Calculated properties

| Formula | Symmetry | Method | Result |
|---|---|---|---|
| cubic CaHfNi2 | Fm-3m | r2SCAN meta-GGA | unit-cell volume (Z = 4) 269.9 Å³; volume per atom 16.87 Å³ |
| cubic Rb3ScF6 | Fm-3m | DFT (PBEsol) | conventional cell volume (40 atoms) 785.7 Å³ |
| tetragonal Sr2NbZrO6 | P4/mmm | DFT (PBE) | unit cell volume 139.8 Å³; number of formula units Z 1 |
| cubic B4SbAs3 | P-43m | r²SCAN+D4 | cell volume 117.0 Å³; number of formula units Z 1 |
| tetragonal Au2HgGeTe4 | I-42m | HSE06 hybrid DFT | volume of the conventional unit cell (Z = 2) 505.3 Å³ |
| Sc2BeSi | P21/m | r2SCAN meta-GGA | unit cell volume (Z = 2) 140.9 Å³; volume per atom 17.61 Å³ |
| tetragonal Sc5Ru4In | P4/mmm | PET-MAD-S 1.6 (machine-learned potential) | conventional cell volume 175.1 Å³; number of formula units Z 1 |
| Cs5AuO2S | P4/mmm | SevenNet-l3i5 (machine-learned potential) | unit-cell volume (Z = 1) 347.8 Å³ |
| monoclinic Mo3S7Cl4 | P2_1/c | r²SCAN+rVV10 | cell volume (56 atoms) 1322 Å³; volume per atom 23.60 Å³ |
| tetragonal ThPb | I4_1/amd | r2SCAN meta-GGA | unit cell volume (8 atoms) 246.2 Å³ |
| tetragonal TaB2 | I4_1/amd | LAK | conventional cell volume 111.5 Å³; number of formula units Z 4 |
| orthorhombic KSrBr3 | Cmcm | DFT (PBEsol) | conventional cell volume 687.9 Å³; number of atoms in the cell 20; volume per atom 34.40 Å³ |
| tetragonal In4GaSb5 | I-4 | r2SCAN meta-GGA | unit-cell volume 676.6 Å³; number of formula units Z 2; volume per atom 33.83 Å³ |
| orthorhombic C5H7BrO2 | P2_12_12_1 | r²SCAN+rVV10 | unit cell volume 582.0 Å³; number of atoms in the cell 60 |
| AlB2-type NbB2 | P6/mmm | PET-OMAD-S (machine-learned potential) | volume of the unit cell (3 atoms) 27.33 Å³ |
| rhombohedral Lu4S | R-3m | r2SCAN meta-GGA | volume of the unit cell (hexagonal axes, 15 atoms) 392.9 Å³ |